First-principles data

HgPd₃H (space group Pm-3m) / r2SCAN / R(450 nm): 51 % / R(550 nm): 54 % / R(633 nm): 59 % / R(650 nm): 59 %